Calculated properties

When In2PtMg3La3 [P-62m] is calculated with r2SCAN, the field gradient Vzz (La) is 8.49 ×10²¹ V/m², the field gradient's asymmetry (La) is 0.01, the quadrupole coupling size (La) is 42.3 MHz, the highest NQR line (La) is 9.06 MHz, the field gradient Vzz (Mg) is 0.13 ×10²¹ V/m² and the field gradient's asymmetry (Mg) is 0.92.